Calculated properties

Calculations on an In antisite on the Sb site in InSb2S4Cl in #12 (site 4i at 0.45 0 0.22) with r2SCAN+rVV10 with HSE06 band edges (remark: further charges may be stable) yield an emission width at 300 K (hole capture at charge -2) of 0.43 eV.
With r2SCAN with HSE06 band edges, we obtain for a Hf vacancy in Er2HfS5 in #62 (remark: further charges may be stable) an emission width at 300 K (hole capture at charge -4) of 0.27 eV.
Calculations on an O vacancy in SrLaInO4 in #29 (site 4a at 0.03 0.46 0.78) with r2SCAN with HSE06 band edges (remark: further charges may be stable) yield an emission width at 300 K (hole capture at charge +1) of 0.59 eV.
Calculations on Se on Si's site in SiSe2 in I-42d with r2SCAN+rVV10 with HSE06 band edges yield an emission width at 300 K (hole capture at charge -1) of 0.40 eV.
Calculations on a substitutional Si impurity at the Al site in Al4SnO7 in #31 (site 4b at 0.12 0.17 0) with r2SCAN with HSE06 band edges yield an emission width at 300 K (hole capture at charge 0) of 0.65 eV.
With r2SCAN with HSE06 band edges, we obtain for Mg on In's site in YInO3 in P63cm an emission width at 300 K (electron capture at charge 0) of 0.63 eV.
With r2SCAN with HSE06 band edges, we obtain for a H interstitial in IrSiS in #14 (remark: further charges may be stable) an emission width at 300 K (hole capture at charge -1) of 0.39 eV.
With r2SCAN with HSE06 band edges, we obtain for a substitutional Al impurity at the Ge site in ordered Sn0.25Ge0.75O2 in #71 (site 4f at 0.25 0.5 0) (remark: further charges may be stable) an emission width at 300 K (electron capture at charge 0) of 0.68 eV.